We ran PET-OMAD-S (machine-learned potential) on monoclinic ordered Cs0.5K0.5CdAs (C2/m) and found that its cell volume is 380.5 Å³, its number of atoms in the cell is 12 and its volume per atom is 31.71 Å³.

We ran PBE on tetragonal La2BiAlO6 (P4/mmm) and found that its cell volume is 144.7 Å³ and its number of atoms in the cell is 10.

When cubic ScPtAgZn (F-43m) is calculated with PBEsol, the cell volume (16 atoms) is 258.8 Å³ and the volume per atom is 16.17 Å³.

We ran r2SCAN+rVV10 on tetragonal AgCd2GaSe4 (I-42m) and found that its cell volume is 422.6 Å³ and its number of formula units Z is 2.

We ran LDA on tetragonal Ga2S2Se (I4_1md) and found that its cell volume (20 atoms) is 473.9 Å³.

We ran PBEsol on trigonal SrCaZn2Sn2 (P3m1) and found that its cell volume is 146.1 Å³ and its number of formula units Z is 1.

We ran LDA on SiGe5 (I-4m2) and found that its cell volume is 256.8 Å³ and its number of formula units Z is 2.

We ran rev-vdW-DF2 on Ag3Cl4F2 (Imm2) and found that its cell volume (Z = 2) is 389.9 Å³ and its volume per atom is 21.66 Å³.

When cubic MgNbCu2 (Fm-3m) is calculated with LDA, the cell volume is 224.2 Å³ and the number of atoms in the cell is 16.

We ran PBEsol on orthorhombic Cu2Cd3Sn (Cmmm) and found that its cell volume is 217.8 Å³, its number of atoms in the cell is 12 and its volume per atom is 18.15 Å³.

When monoclinic CaTe2O5 (P2_1/c) is calculated with HSE06, the cell volume is 559.7 Å³, the number of formula units Z is 4 and the volume per atom is 17.49 Å³.

When rhombohedral Rb4PtPdF12 (R-3m) is calculated with PET-OMat-S (machine-learned potential), the cell volume (hexagonal axes, Z = 3) is 1020 Å³ and the volume per atom is 18.90 Å³.

When diamond-cubic Ge (Fd-3m) is calculated with r2SCAN+rVV10, the cell volume (8 atoms) is 181.0 Å³ and the volume per atom is 22.62 Å³.

We ran r²SCAN on monoclinic Ca2Pd6Sb (C2/m) and found that its cell volume (18 atoms) is 343.4 Å³.

When tetragonal LaB4C2 (P4/mmm) is calculated with LDA, the cell volume is 63.75 Å³ and the number of formula units Z is 1.

We ran LDA on tetragonal BaNb4O6 (P4/mmm) and found that its cell volume (Z = 1) is 138.9 Å³.